Computed values

When Fe8Ir (space group I4/mmm) is calculated with DFT-PBEsol, the electron-phonon mass enhancement parameter λ of minority-spin carriers is 0.29 and the transport EPC parameter in the minority spin channel is 0.30.

We ran DFT-r2SCAN on a neutral Mn vacancy in V3Mn2Co (space group P4/mmm) (24-atom cell) (remark: doubtful) and found that its average outward movement of the atoms coordinating the defect site is -0.051 Å and its max. displacement of host atoms is 0.057 Å.

When CaScAsO (space group #51) is calculated with DFT-r2SCAN, the absolute value of the nuclear quadrupole coupling constant of scandium is 51.2 MHz, the frequency of the uppermost Sc NQR line is 10.9 MHz, the electric field gradient Vzz at As is -2.65 ×10²¹ V/m², the EFG asymmetry parameter η at the As site is 0.07, the absolute value of the nuclear quadrupole coupling constant of arsenic is 19.9 MHz and the frequency of the uppermost As NQR line is 9.97 MHz.

We ran DFT-r2SCAN on AgSc2AsSe2 (space group I-4m2) (+3% uniaxial strain along [100], other dimensions held) and found that its strain energy per atom is 5.608 meV atom⁻¹ and its uniaxial stress (tension positive) is 2.133 GPa.

We ran DFT-r2SCAN on Ag3Al5 (space group Cm) and found that its DOS(EF) is 0.22 per eV per atom.

We ran PET-OMat-S (machine-learned potential) on CuAlTe2 (space group I-42d) (-2.4% biaxial strain in the (001) plane) (remark: without LO-TO splitting) and found that its highest phonon wavenumber at q = 0 (without LO–TO splitting) is 321 cm-1.

When BaLaCu10 (space group Pmmm) is calculated with DFT-r2SCAN, the R(450 nm) is 48 %, the R(550 nm) is 51 %, the R(633 nm) is 60 % and the R(650 nm) is 63 %.

When AgGa5Se4S4 (space group #111) is calculated with r2SCAN with spin–orbit coupling (remark: The undoped crystal's own electrons and holes change the coefficient by 10 μV/K or more up to 10¹⁸ per cm³ at 900 K, and the second set's often at heavier doping and lower temperature too. Those values hang on the gap, and on giving electrons and holes the same relaxation time. r2SCAN usually makes a gap too narrow. HSE06 gives these bands a gap of 1.49 eV), the intrinsic Seebeck coefficient at 600 K is -437 uV/K and the intrinsic Seebeck coefficient at 900 K is -288 uV/K.

We ran DFT-r2SCAN on CaTlSbBr2Cl4 (space group #5) (under uniaxial strain of +3% in the [001] direction, other dimensions fixed) and found that its lowest ω_opt(Γ) (< 0 if imaginary) is 27.43 cm-1, its average ε∞ is 3.426 and its n_avg (long-wavelength limit, mean over directions) is 1.851.

We ran r2SCAN+rVV10 on cubic BaF2 (111) grown on tetragonal CaMoO4 (001) and found that its work of separation is 0.738 J/m², its shortest distance across the interface is 2.26 Å and its interface dipole is -1.14 eV.

We ran r2SCAN+U on MgCr2O2(PO4)2 (space group #1) and found that its energy above the convex hull is 36 meV atom⁻¹ and its density is 3.52 g/cm3.

When ordered Si0.5Ge0.5 (space group #4) ((2,2) superlattice) is calculated with HSEsol, the median energy of optical excitations is 3.174 eV.